First-principles data

formula & symmetry & functional & result \\
\hline
orthorhombic intermetallic Ta$_{3}$PdAu$_{2}$Zn$_{6}$ & Cmmm, no. 65 & r2SCAN meta-GGA & unit cell volume 370.3 Å³; number of atoms in the cell 24 \\
trigonal intermetallic Ba$_{2}$PtZn$_{6}$ & P$\bar{3}$m1, no. 164 & r2SCAN meta-GGA & volume of the conventional unit cell (9 atoms) 203.9 Å³; volume per atom 22.66 Å³ \\
triclinic CrF$_{4}$O$_{2}$V & P1, no. 1 & r²SCAN+rVV10 & volume of the unit cell (8 atoms) 90.80 Å³ \\
cubic cadmium beryllium selenide CdBe$_{3}$Se$_{4}$ & P$\bar{4}$3m, no. 215 & r2SCAN meta-GGA & unit-cell volume (Z = 1) 159.3 Å³ \\
delafossite LuAgO2 & R-3m & r2SCAN meta-GGA & volume of the unit cell (hexagonal axes, Z = 3) 187.2 Å³; volume per atom 15.60 Å³ \\
CaBeSbH & P3m1 & PBEsol+D3(BJ) & unit cell volume 63.65 Å³; number of formula units Z 1 \\
hexagonal tungsten molybdenum telluride WMo$_{2}$Te$_{6}$ & P$\bar{6}$m2, no. 187 & rev-vdW-DF2 & unit cell volume (9 atoms) 236.3 Å³ \\
hexagonal intermetallic Pd$_{5}$AuIn$_{3}$ & P6$_{3}$/mcm, no. 193 & DFT-LDA & unit-cell volume (Z = 2) 290.3 Å³ \\
trigonal Al$_{2}$B$_{4}$N$_{5}$P & P$\bar{3}$m1, no. 164 & PBE+D3(BJ) & volume of the unit cell (12 atoms) 134.3 Å³ \\
tetragonal niobium vanadium carbide NbVC & P4/nmm, no. 129 & r2SCAN meta-GGA & volume of the unit cell 73.22 Å³; number of atoms in the cell 6; volume per atom 12.20 Å³ \\
rhombohedral GeSi$_{9}$ & R3m, no. 160 & PET-MAD-S 1.6 (machine-learned potential) & unit-cell volume (hexagonal axes) 611.9 Å³; number of atoms in the cell 30 \\
cubic intermetallic Ni$_{7}$Ir & Fm$\bar{3}$m, no. 225 & r2SCAN meta-GGA & unit-cell volume (Z = 4) 356.8 Å³ \\
FeB-type NiY & - & SevenNet-0 (machine-learned potential) & unit cell volume (8 atoms) 161.9 Å³; volume per atom 20.23 Å³ \\
trigonal copper iodide (CuI) & P3m1, no. 156 & PBE+D3 & unit cell volume 328.1 Å³; number of atoms in the cell 12 \\
cubic intermetallic ZrAuGa & F$\bar{4}$3m, no. 216 & PET-OMat-S (machine-learned potential) & unit cell volume (Z = 4) 250.5 Å³ \\
hexagonal caesium oxide (Cs$_{2}$O) & P$\bar{6}$2m, no. 189 & DFT (PBE) & unit-cell volume (Z = 3) 293.0 Å³ \\